| Compound | Space group | System | Method | Result |
|---|---|---|---|---|
| Cs2CAs2 | I4/mmm, tetragonal | - | PET-MAD-S 1.6 (machine-learned potential) | lowest optical phonon at the zone centre (negative if imaginary) -28.46 cm⁻¹ |
| CoPdSi4 | R-3m, rhombohedral | - | PET-OMat-S (machine-learned potential) | lowest optical phonon at the zone centre (negative if imaginary) 82.12 cm⁻¹ |
| PbSi4C | Imm2 | -2.4% uniaxial strain along [010] | PBEsol | lowest optical phonon at the zone centre (negative if imaginary) 60.25 cm⁻¹ |
| KLa2TaS4O2 | P-1, triclinic | - | MACE-MPA-0 (machine-learned potential) | lowest optical phonon at the zone centre (negative if imaginary) 59.57 cm⁻¹ |
| Mg2ScPd2 | C2/m, monoclinic | under uniaxial strain of -0.8% in the [001] direction | HSE06 | lowest optical phonon at the zone centre (negative if imaginary) 78.87 cm⁻¹ |
| ordered Mg0.4Cd0.4Zn0.2Te | Imm2, orthorhombic | - | r2SCAN | lowest optical phonon at the zone centre (negative if imaginary) 30.17 cm⁻¹; mean lattice thermal conductivity at 300 K 4.855 W/(m K); mean lattice thermal conductivity at 300 K with a single isotope of each element 4.968 W/(m K) |
| ordered HgS0.25Se0.25Te0.5 | R3m, rhombohedral | - | MACE-MPA-0 (machine-learned potential) | lowest optical phonon at the zone centre (negative if imaginary) 20.45 cm⁻¹ |
| NaFeS3 | R-3 | - | r2SCAN | lowest optical phonon at the zone centre (negative if imaginary) 77.28 cm⁻¹ |
| BaMo2O4 | Imma, orthorhombic | - | r2SCAN | lowest optical phonon at the zone centre (negative if imaginary) -110.3 cm⁻¹ |
| Au2Al2SeS3 | Cm | on the lattice of Au2Ga2SeS3 | HSE06 | lowest optical phonon at the zone centre (negative if imaginary) 55.39 cm⁻¹ |
| tetragonal scheelite BiVO4 | I41/a | - | r2SCAN | lowest optical phonon at the zone centre (negative if imaginary) 55.50 cm⁻¹ |
| TlCdRhBr6 | P312, trigonal | constrained to the TlCdRhCl6 lattice | PBEsol | lowest optical phonon at the zone centre (negative if imaginary) -41.46 cm⁻¹ |